formula & symmetry & functional & cell volume V (hexagonal axes, 12 atoms) [Å³] \\
\hline
ZrMoN2 & R-3m & GGA-PBE & 133.2 \\